compound & symmetry & method & remark & result \\
\hline
Au$_2$ZnGa$_3$ & P4/nmm, no. 129 & r2SCAN meta-GGA & - & volume 19 Å³/atom \\
TaW$_2$Mo$_5$ & I4/mmm, no. 139 & LDA+SOC & doubtful: it includes the strain energy of another functional's geometry & formation energy -0.1 eV/atom \\